Compound & Space group & Case & Method & Result \\
\hline
MgSnAsP & I212121 & P vacancy & HSE06 & charge-state transition level (+1/0) referenced to the VBM 0.74 eV; charge-state transition level (+1/0) under the CBM 0.98 eV; charge-state transition level (0/−1) referenced to the VBM 0.92 eV; charge-state transition level (0/−1) under the CBM 0.79 eV \\
P-4m2 Ga2AsP(100) [zincblende (110)] on P-4m2 HgCdTe2(100) [zincblende (110)] & - & - & r2SCAN+rVV10 with HSE06 band edges & valence band offset of Ga$_{2}$AsP with respect to HgCdTe$_{2}$ -0.21 eV; conduction band offset of Ga$_{2}$AsP with respect to HgCdTe$_{2}$ 1.12 eV \\
Y2Au3Sn2 & R-3m & - & r²SCAN & Sn 5p PDOS per atom integrated over occupied states 3.1; occupied Sn 5p band centre relative to E$_{F}$ -3.29 eV \\
Fe-Co-Pt compound Fe$_{3}$Co$_{4}$Pt & P4/mmm & - & r²SCAN & interband part of Im ε(ω) at a photon energy of 3 eV 20; interband part of Im ε(ω) at a photon energy of 5 eV 4.9 \\